DFT results

Task: estimate the r2SCAN result for LiHgPS4 (I-4).
Answer: frequency of the highest phonon mode 578 1/cm, highest long-wavelength LO phonon frequency ωLO 578 1/cm, average phonon frequency ⟨ω⟩ 249 1/cm, Debye temperature θD from the average phonon frequency 477 K, maximum phonon gap 68 1/cm and E_ZPE 46.2 meV/atom

Q: What does DD-r2SCANH give for Pb3HfTiMnO9 (P3m1)?
A: The maximum local spin moment is 2.853 μB.

Q: What does r2SCAN+rVV10 with HSE06 band edges give for P21/m HfSe3(001) on F-43m ScNiSb(110)?
A: The valence band discontinuity ΔEv (positive if higher in HfSe3) is -0.905 eV and the conduction band discontinuity ΔEc (positive if higher in HfSe3) is -0.439 eV.

Q: What does r2SCAN give for La6Si7Br3 (Pmmn)?
A: The Br 4p electron count per atom (filled states) is 5.3 and the DOS-weighted average of E − EF over occupied Br 4p states is -5.09 eV.

Task: estimate the r2SCAN+rVV10 with HSE06 band edges result for a Se_Te center in Cu2HgSnTe2Se2 (C2) (in the growth limit that most favours this defect).
Answer: formation energy E_f of the defect with charge 0 for a Fermi level at the top of the valence band 0.10 eV

Q: What does r2SCAN give for Zn2SiO5 (Imm2)?
A: The net magnetic moment μ is 0.0 μB per atom.

Task: estimate the r2SCAN result for Sr3Cu2Zn4 (C2/m).
Answer: volume 24 Å^3/atom

Q: What does r2SCAN give for NaMoSbO5 (P2_1/c)?
A: The elastic shear modulus is 19.5 GPa, the Young's modulus E is 50.6 GPa, the Poisson's ratio is 0.30, the crystallographic density Dx is 4.15 g cm⁻³, the modulus of hydrostatic compression is 40.6 GPa and the universal elastic anisotropy index is 0.87.

Q: What does r2SCAN+U give for Ag2FeF5 (Immm)?
A: The distance between the nearest iron and fluorine atoms is 1.93 Å and the distance between the nearest silver and fluorine atoms is 2.43 Å.

Q: What does r2SCAN give for full-Heusler Fe2TiGe (Fm-3m)?
A: The average on-site harmonic force constant for iron is 226 N/m, the average on-site harmonic force constant for titanium is 233 N/m and the average on-site harmonic force constant for germanium is 205 N/m.

Task: estimate the r2SCAN result for DyVB4 (Pbam).
Answer: real part of the dielectric function at 633 nm 5.7 and imaginary part of the dielectric constant at a wavelength of 633 nm 17

Q: What does r2SCAN give for SrTaSbO6 (P-31c)?
A: The Bader partial charge averaged over Sr sites is 1.72 e, the Bader partial charge averaged over Ta sites is 3.02 e, the Bader partial charge averaged over Sb sites is 3.07 e and the Bader partial charge averaged over O sites is -1.30 e.

Task: estimate the HSE06 + SOC result for holes in BaPdS2 (Cmcm).
Answer: peak τ-scaled power factor σS²/τ at 300 K 14 ×10¹⁰ W/(m K² s), peak τ-scaled power factor σS²/τ at 600 K 26 ×10¹⁰ W/(m K² s) and peak τ-scaled power factor σS²/τ at 900 K 33 ×10¹⁰ W/(m K² s)

Q: What does r2SCAN give for LaLuMn4Ge4 (P4/mmm)?
A: The calculated bandgap is 0.0 eV.

Q: What does r2SCAN give for La6Ir3Au (P2_1/m)?
A: The 44 component of the elastic stiffness tensor in Voigt notation is 13.1 GPa, the 55 component of the elastic stiffness tensor in Voigt notation is 14.7 GPa, the 66 component of the elastic stiffness tensor in Voigt notation is 20.0 GPa, the 15 component of the elastic stiffness tensor in Voigt notation is 2.0 GPa, the 25 component of the elastic stiffness tensor in Voigt notation is 3.5 GPa and the 35 component of the elastic stiffness tensor in Voigt notation is 13.3 GPa.

Task: estimate the r2SCAN result for Sr2Ru3O10 (P-1).
Answer: electron effective mass m* 4.60 m_0

Task: estimate the r2SCAN result for Mn5Co2 (R-3m).
Answer: elastic shear modulus 55 GPa

Q: What does DD-RSH-CAM with spin-orbit coupling give for MgCd2Te3 (Cc)?
A: The calculated DD-RSH-CAM minimum direct gap minus fundamental gap is 0.00 eV.

Task: estimate the r2SCAN + SOC result for LiHfPtIn (F-43m).
Answer: VB spin splitting 110 meV, magnitude of the conduction-band spin splitting 11 meV and conduction-band spin-splitting coefficient α 0.20 eV Å

Task: estimate the HSE06 result for a Zr_Y center in K5Y2Si4O13F (P2_1/m) (2e Wyckoff site, (x, y, z) = (0.83, 0.25, 0.61)) (remark: further charges may be stable).
Answer: donor level (0/+) above Ev 5.38 eV and donor level (0/+) below Ec 0.79 eV

Q: What does r2SCAN + SOC give for CB electrons in Cu2InAlSeS3 (P1)?
A: The S at carrier concentration 1e+18 cm⁻³ and T = 600 K is -370 μV K⁻¹, the S at carrier concentration 1e+19 cm⁻³ and T = 600 K is -185 μV K⁻¹ and the S at carrier concentration 1e+20 cm⁻³ and T = 600 K is -62 μV K⁻¹.

Task: estimate the r2SCAN result for V3Sn (Pm-3n).
Answer: shortest V–V distance 2.51 Å and distance between the nearest vanadium and tin atoms 2.81 Å

Task: estimate the MACE-MPA-0 (machine-learned potential) result for HfSi3CGe3 (Pmm2) (remark: without LO-TO splitting).
Answer: highest-frequency Γ mode without LO–TO splitting 575 1/cm

Task: estimate the r2SCAN with HSE06 band edges result for a H_N center in beta-silicon nitride (defect on 2c at 1/3, 2/3, 0.25, in the growth limit where it forms most readily).
Answer: formation energy E_f of the defect with charge +2 for a Fermi level at the top of the valence band -0.24 eV, formation energy E_f of the defect with charge +1 for a Fermi level at the top of the valence band 2.00 eV, formation energy E_f of the defect with charge 0 for a Fermi level at the top of the valence band 3.95 eV, formation energy E_f of the defect with charge -1 for a Fermi level at the top of the valence band 8.56 eV, formation energy E_f of the defect with charge -2 for a Fermi level at the top of the valence band 12.85 eV and formation energy E_f of the defect with charge -3 for a Fermi level at the top of the valence band 18.66 eV